DFT results

Q: What does DFT-r2SCAN give for Ca6Sn2NF (space group Fm-3m) (remark: without LO-TO splitting)?
A: The top zone-centre optical mode is 433 1/cm.

Q: What does DFT-HSE06 give for the cubic germanium (110)/cubic SiGe (110) heterointerface, lattice match 2 (remark: this method missed its lab check)?
A: The valence-band offset (Ge minus SiGe) is 0.33 eV and the conduction-band offset (Ge minus SiGe) is 0.02 eV.